Calculated properties

[r²SCAN] CaAgSn2S4 [P2/m]: optical dielectric constant (real part, 633 nm) = 8.9, imaginary part of the relative permittivity at 633 nm = 7.1
[r²SCAN] Ca2Pd4SnSi3 [P-4m2, no. 115]: optical dielectric constant (real part, 633 nm) = -12, imaginary part of the relative permittivity at 633 nm = 12
[r²SCAN] CaPt3Al5 [Cmcm, no. 63]: optical dielectric constant (real part, 633 nm) = -12, imaginary part of the relative permittivity at 633 nm = 13
[r²SCAN] Mn5Fe3 [Cmmm, no. 65]: optical dielectric constant (real part, 633 nm) = -1.6, imaginary part of the relative permittivity at 633 nm = 33
[r²SCAN] BaNiZn11 [C2/m, no. 12]: optical dielectric constant (real part, 633 nm) = -11, imaginary part of the relative permittivity at 633 nm = 29
[r²SCAN] Y8P3NTe4 [R-3m, no. 166]: optical dielectric constant (real part, 633 nm) = 7.3, imaginary part of the relative permittivity at 633 nm = 6.2
[r²SCAN] Cs2PbF5 [Immm, no. 71]: optical dielectric constant (real part, 633 nm) = 2.0, imaginary part of the relative permittivity at 633 nm = 0.03
[r²SCAN] LaRhCuP2 [I-4m2, no. 119]: optical dielectric constant (real part, 633 nm) = 1.1, imaginary part of the relative permittivity at 633 nm = 17
[r²SCAN] LaTi2Rh2 [I4/mmm]: optical dielectric constant (real part, 633 nm) = 2.8, imaginary part of the relative permittivity at 633 nm = 22
[r²SCAN] Hf6PdCu [I4/mmm, no. 139]: optical dielectric constant (real part, 633 nm) = -6.8, imaginary part of the relative permittivity at 633 nm = 26
[r²SCAN] LaPd2Al8 [C2/m, no. 12]: optical dielectric constant (real part, 633 nm) = -3.0, imaginary part of the relative permittivity at 633 nm = 26
[r²SCAN] TiNbAl6 [P4/mmm, no. 123]: optical dielectric constant (real part, 633 nm) = 14, imaginary part of the relative permittivity at 633 nm = 23
[r²SCAN] La2Cu2Au3 [Cmcm, no. 63]: optical dielectric constant (real part, 633 nm) = -6.3, imaginary part of the relative permittivity at 633 nm = 14
[r²SCAN] BaPdIn2 [Cmcm, no. 63]: optical dielectric constant (real part, 633 nm) = -2.9, imaginary part of the relative permittivity at 633 nm = 13
[r²SCAN] LaNi2Cu [R3m, no. 160]: optical dielectric constant (real part, 633 nm) = 1.6, imaginary part of the relative permittivity at 633 nm = 19
[r²SCAN] Zr3TcZn2 [P4/mmm, no. 123]: optical dielectric constant (real part, 633 nm) = 7.7, imaginary part of the relative permittivity at 633 nm = 25
[r²SCAN] V2CSb [P6_3/mmc, no. 194]: optical dielectric constant (real part, 633 nm) = -4.5, imaginary part of the relative permittivity at 633 nm = 19
[r²SCAN] Ba2Pd2Cu [C2/c, no. 15]: optical dielectric constant (real part, 633 nm) = 1.4, imaginary part of the relative permittivity at 633 nm = 14
[r²SCAN] Sc2Rh5Sn [Pbam]: optical dielectric constant (real part, 633 nm) = 9.8, imaginary part of the relative permittivity at 633 nm = 26
[r²SCAN] Ta2Nb4W [P-1, no. 2]: optical dielectric constant (real part, 633 nm) = -1.7, imaginary part of the relative permittivity at 633 nm = 18
[r²SCAN] AgZn2Al [Pmm2, no. 25]: optical dielectric constant (real part, 633 nm) = -27, imaginary part of the relative permittivity at 633 nm = 34
[r²SCAN] V4Ru3Ir [Pmmm]: optical dielectric constant (real part, 633 nm) = 5.9, imaginary part of the relative permittivity at 633 nm = 32
[r²SCAN] Zr2Pd9Sb [P4/mmm]: optical dielectric constant (real part, 633 nm) = 14, imaginary part of the relative permittivity at 633 nm = 30
[r²SCAN+rVV10] Ca7As3N2 [Cmmm, no. 65]: optical dielectric constant (real part, 633 nm) = 6.1, imaginary part of the relative permittivity at 633 nm = 0.82
[r²SCAN] Th2ScNi2 [P4/mbm, no. 127]: optical dielectric constant (real part, 633 nm) = -5.9, imaginary part of the relative permittivity at 633 nm = 24
[r²SCAN] YSc2CuAl3Ge2 [Amm2]: optical dielectric constant (real part, 633 nm) = 1.8, imaginary part of the relative permittivity at 633 nm = 25
[r²SCAN] VPd3Pt2 [Cmmm]: optical dielectric constant (real part, 633 nm) = -10, imaginary part of the relative permittivity at 633 nm = 35